DFT results

r2SCAN predicts that Ga3IrRh2Ti3 in P-62m, no. 189 (remark: metallic, and in good metals electrons carry most of the heat) has a B/G ratio of 2.39, a longitudinal sound velocity v_L of 5.57 km s⁻¹, a sound velocity v_T (shear mode) of 2.89 km s⁻¹, a Debye sound velocity v_D of 3.23 km s⁻¹, a θ_Debye of 391 K and a minimum lattice thermal conductivity of 1.0 W m⁻¹ K⁻¹. r2SCAN gives OSrTeZn in P63mc, no. 186 a B/G ratio of 1.91, a longitudinal sound velocity v_L of 4.09 km s⁻¹, a sound velocity v_T (shear mode) of 2.27 km s⁻¹, a Debye sound velocity v_D of 2.53 km s⁻¹, a θ_Debye of 263 K and a minimum lattice thermal conductivity of 0.59 W m⁻¹ K⁻¹. r2SCAN gives Y6AlSi2 in Immm (remark: metallic, and in good metals electrons carry most of the heat) a B/G ratio of 1.56, a longitudinal sound velocity v_L of 5.13 km s⁻¹, a sound velocity v_T (shear mode) of 3.01 km s⁻¹, a Debye sound velocity v_D of 3.34 km s⁻¹, a θ_Debye of 335 K and a minimum lattice thermal conductivity of 0.71 W m⁻¹ K⁻¹. r2SCAN predicts that C3PZr4 in P63/mmc, no. 194 (remark: metallic, and in good metals electrons carry most of the heat) has a B/G ratio of 1.39, a longitudinal sound velocity v_L of 7.99 km s⁻¹, a sound velocity v_T (shear mode) of 4.84 km s⁻¹, a Debye sound velocity v_D of 5.34 km s⁻¹, a θ_Debye of 654 K and a minimum lattice thermal conductivity of 1.7 W m⁻¹ K⁻¹. r²SCAN+rVV10 gives O8SeTe3 in P-1, no. 2 a B/G ratio of 2.06, a longitudinal sound velocity v_L of 3.58 km s⁻¹, a sound velocity v_T (shear mode) of 1.94 km s⁻¹, a Debye sound velocity v_D of 2.17 km s⁻¹, a θ_Debye of 264 K and a minimum lattice thermal conductivity of 0.70 W m⁻¹ K⁻¹. r2SCAN gives CRuSc2Zn in P4/mmm, no. 123 (remark: metallic, and in good metals electrons carry most of the heat) a B/G ratio of 1.69, a longitudinal sound velocity v_L of 6.64 km s⁻¹, a sound velocity v_T (shear mode) of 3.82 km s⁻¹, a Debye sound velocity v_D of 4.24 km s⁻¹, a θ_Debye of 502 K and a minimum lattice thermal conductivity of 1.3 W m⁻¹ K⁻¹. r2SCAN predicts that CaH4MgNi in P213, no. 198 has a B/G ratio of 1.56, a longitudinal sound velocity v_L of 5.80 km s⁻¹, a sound velocity v_T (shear mode) of 3.41 km s⁻¹, a Debye sound velocity v_D of 3.77 km s⁻¹, a θ_Debye of 510 K and a minimum lattice thermal conductivity of 1.4 W m⁻¹ K⁻¹. r2SCAN predicts that CuGaAl4Se8 in P-42m has a B/G ratio of 1.70, a longitudinal sound velocity v_L of 4.32 km s⁻¹, a sound velocity v_T (shear mode) of 2.48 km s⁻¹, a Debye sound velocity v_D of 2.76 km s⁻¹, a θ_Debye of 285 K and a minimum lattice thermal conductivity of 0.62 W m⁻¹ K⁻¹. r2SCAN predicts that Cu2ZnO4 in I41/a has a B/G ratio of 3.41, a longitudinal sound velocity v_L of 6.19 km s⁻¹, a sound velocity v_T (shear mode) of 2.84 km s⁻¹, a Debye sound velocity v_D of 3.20 km s⁻¹, a θ_Debye of 440 K and a minimum lattice thermal conductivity of 1.4 W m⁻¹ K⁻¹. r²SCAN+U gives Cr2O11Te4 in P21/c, no. 14 a B/G ratio of 1.64, a longitudinal sound velocity v_L of 4.57 km s⁻¹, a sound velocity v_T (shear mode) of 2.65 km s⁻¹, a Debye sound velocity v_D of 2.94 km s⁻¹, a θ_Debye of 354 K and a minimum lattice thermal conductivity of 0.90 W m⁻¹ K⁻¹. r²SCAN+rVV10 predicts that Nb2S5SeW in Cm, no. 8 (remark: metallic, and in good metals electrons carry most of the heat) has a B/G ratio of 1.59, a longitudinal sound velocity v_L of 4.12 km s⁻¹, a sound velocity v_T (shear mode) of 2.41 km s⁻¹, a Debye sound velocity v_D of 2.67 km s⁻¹, a θ_Debye of 296 K and a minimum lattice thermal conductivity of 0.69 W m⁻¹ K⁻¹. r²SCAN+U+rVV10 predicts that BiCrO4 in P2/c, no. 13 has a B/G ratio of 2.55, a longitudinal sound velocity v_L of 4.21 km s⁻¹, a sound velocity v_T (shear mode) of 2.14 km s⁻¹, a Debye sound velocity v_D of 2.40 km s⁻¹, a θ_Debye of 293 K and a minimum lattice thermal conductivity of 0.80 W m⁻¹ K⁻¹. r2SCAN predicts that NaSr2OsO6 in P21/c has a B/G ratio of 2.00, a longitudinal sound velocity v_L of 4.85 km s⁻¹, a sound velocity v_T (shear mode) of 2.66 km s⁻¹, a Debye sound velocity v_D of 2.96 km s⁻¹, a θ_Debye of 371 K and a minimum lattice thermal conductivity of 1.0 W m⁻¹ K⁻¹. r2SCAN gives Ba2CeCu2S5 in C2/m, no. 12 a B/G ratio of 1.77, a longitudinal sound velocity v_L of 4.39 km s⁻¹, a sound velocity v_T (shear mode) of 2.49 km s⁻¹, a Debye sound velocity v_D of 2.77 km s⁻¹, a θ_Debye of 287 K and a minimum lattice thermal conductivity of 0.63 W m⁻¹ K⁻¹. r²SCAN+U predicts that barium nickel tantalate in P-3m1, no. 164 has a B/G ratio of 1.77, a longitudinal sound velocity v_L of 5.82 km s⁻¹, a sound velocity v_T (shear mode) of 3.30 km s⁻¹, a Debye sound velocity v_D of 3.67 km s⁻¹, a θ_Debye of 458 K and a minimum lattice thermal conductivity of 1.2 W m⁻¹ K⁻¹. r2SCAN gives N6Sc2TaTi3 in C2/m, no. 12 (remark: metallic, and in good metals electrons carry most of the heat) a B/G ratio of 1.43, a longitudinal sound velocity v_L of 8.86 km s⁻¹, a sound velocity v_T (shear mode) of 5.33 km s⁻¹, a Debye sound velocity v_D of 5.89 km s⁻¹, a θ_Debye of 810 K and a minimum lattice thermal conductivity of 2.3 W m⁻¹ K⁻¹. r²SCAN+rVV10 predicts that AgMo6Te6 in C2/m, no. 12 (remark: metallic, and in good metals electrons carry most of the heat) has a B/G ratio of 2.10, a longitudinal sound velocity v_L of 2.89 km s⁻¹, a sound velocity v_T (shear mode) of 1.56 km s⁻¹, a Debye sound velocity v_D of 1.74 km s⁻¹, a θ_Debye of 177 K and a minimum lattice thermal conductivity of 0.39 W m⁻¹ K⁻¹. r2SCAN predicts that GaPd4TiZn2 in P4/mmm, no. 123 (remark: metallic, and in good metals electrons carry most of the heat) has a B/G ratio of 4.11, a longitudinal sound velocity v_L of 4.75 km s⁻¹, a sound velocity v_T (shear mode) of 2.04 km s⁻¹, a Debye sound velocity v_D of 2.30 km s⁻¹, a θ_Debye of 281 K and a minimum lattice thermal conductivity of 0.83 W m⁻¹ K⁻¹. r2SCAN gives P2RhZr6 in P-62m, no. 189 (remark: metallic, and in good metals electrons carry most of the heat) a B/G ratio of 2.07, a longitudinal sound velocity v_L of 5.72 km s⁻¹, a sound velocity v_T (shear mode) of 3.10 km s⁻¹, a Debye sound velocity v_D of 3.46 km s⁻¹, a θ_Debye of 385 K and a minimum lattice thermal conductivity of 0.93 W m⁻¹ K⁻¹. r2SCAN gives Mg2S4SeZn3 in I-4m2, no. 119 a B/G ratio of 2.52, a longitudinal sound velocity v_L of 5.42 km s⁻¹, a sound velocity v_T (shear mode) of 2.76 km s⁻¹, a Debye sound velocity v_D of 3.09 km s⁻¹, a θ_Debye of 332 K and a minimum lattice thermal conductivity of 0.79 W m⁻¹ K⁻¹. r2SCAN gives LaY2Mg3Pt3 in Amm2 (remark: metallic, and in good metals electrons carry most of the heat) a B/G ratio of 3.11, a longitudinal sound velocity v_L of 3.85 km s⁻¹, a sound velocity v_T (shear mode) of 1.82 km s⁻¹, a Debye sound velocity v_D of 2.05 km s⁻¹, a θ_Debye of 218 K and a minimum lattice thermal conductivity of 0.53 W m⁻¹ K⁻¹. r2SCAN predicts that calcium tellurate in P2/c, no. 13 has a B/G ratio of 2.10, a longitudinal sound velocity v_L of 6.05 km s⁻¹, a sound velocity v_T (shear mode) of 3.26 km s⁻¹, a Debye sound velocity v_D of 3.64 km s⁻¹, a θ_Debye of 460 K and a minimum lattice thermal conductivity of 1.3 W m⁻¹ K⁻¹. r²SCAN+U gives Ba2Mn(AsO4)2 in P21/c a B/G ratio of 2.50, a longitudinal sound velocity v_L of 4.42 km s⁻¹, a sound velocity v_T (shear mode) of 2.26 km s⁻¹, a Debye sound velocity v_D of 2.53 km s⁻¹, a θ_Debye of 298 K and a minimum lattice thermal conductivity of 0.78 W m⁻¹ K⁻¹. r²SCAN+U gives CaF5Mn in C2/c, no. 15 a B/G ratio of 2.86, a longitudinal sound velocity v_L of 5.90 km s⁻¹, a sound velocity v_T (shear mode) of 2.88 km s⁻¹, a Debye sound velocity v_D of 3.24 km s⁻¹, a θ_Debye of 395 K and a minimum lattice thermal conductivity of 1.1 W m⁻¹ K⁻¹. r2SCAN gives Au4Cu5Rh in P4/mmm, no. 123 (remark: metallic, and in good metals electrons carry most of the heat) a B/G ratio of 4.37, a longitudinal sound velocity v_L of 3.92 km s⁻¹, a sound velocity v_T (shear mode) of 1.64 km s⁻¹, a Debye sound velocity v_D of 1.86 km s⁻¹, a θ_Debye of 228 K and a minimum lattice thermal conductivity of 0.68 W m⁻¹ K⁻¹. r2SCAN predicts that Sc5In in Cmmm (remark: metallic, and in good metals electrons carry most of the heat) has a B/G ratio of 1.55, a longitudinal sound velocity v_L of 5.41 km s⁻¹, a sound velocity v_T (shear mode) of 3.19 km s⁻¹, a Debye sound velocity v_D of 3.53 km s⁻¹, a θ_Debye of 365 K and a minimum lattice thermal conductivity of 0.79 W m⁻¹ K⁻¹. r²SCAN+rVV10 gives CsSbCl4 in C2/m a B/G ratio of 2.05, a longitudinal sound velocity v_L of 2.75 km s⁻¹, a sound velocity v_T (shear mode) of 1.49 km s⁻¹, a Debye sound velocity v_D of 1.67 km s⁻¹, a θ_Debye of 159 K and a minimum lattice thermal conductivity of 0.33 W m⁻¹ K⁻¹. r2SCAN gives CuGa2Zr in Cmcm, no. 63 (remark: metallic, and in good metals electrons carry most of the heat) a B/G ratio of 2.49, a longitudinal sound velocity v_L of 5.01 km s⁻¹, a sound velocity v_T (shear mode) of 2.56 km s⁻¹, a Debye sound velocity v_D of 2.87 km s⁻¹, a θ_Debye of 339 K and a minimum lattice thermal conductivity of 0.89 W m⁻¹ K⁻¹. r2SCAN gives ScCo4Ga3 in P4/mmm (remark: metallic, and in good metals electrons carry most of the heat) a B/G ratio of 1.64, a longitudinal sound velocity v_L of 5.75 km s⁻¹, a sound velocity v_T (shear mode) of 3.33 km s⁻¹, a Debye sound velocity v_D of 3.70 km s⁻¹, a θ_Debye of 475 K and a minimum lattice thermal conductivity of 1.3 W m⁻¹ K⁻¹. r²SCAN+U gives MnBO3 in C2/c a B/G ratio of 2.11, a longitudinal sound velocity v_L of 7.94 km s⁻¹, a sound velocity v_T (shear mode) of 4.28 km s⁻¹, a Debye sound velocity v_D of 4.78 km s⁻¹, a θ_Debye of 680 K and a minimum lattice thermal conductivity of 2.1 W m⁻¹ K⁻¹. r2SCAN gives Mo6TaW in P4/mmm, no. 123 (remark: metallic, and in good metals electrons carry most of the heat) a B/G ratio of 2.15, a longitudinal sound velocity v_L of 5.98 km s⁻¹, a sound velocity v_T (shear mode) of 3.21 km s⁻¹, a Debye sound velocity v_D of 3.58 km s⁻¹, a θ_Debye of 424 K and a minimum lattice thermal conductivity of 1.1 W m⁻¹ K⁻¹. r²SCAN+rVV10 gives Tl6SCl4 in P4/mnc a B/G ratio of 2.20, a longitudinal sound velocity v_L of 2.24 km s⁻¹, a sound velocity v_T (shear mode) of 1.19 km s⁻¹, a Debye sound velocity v_D of 1.33 km s⁻¹, a θ_Debye of 129 K and a minimum lattice thermal conductivity of 0.27 W m⁻¹ K⁻¹.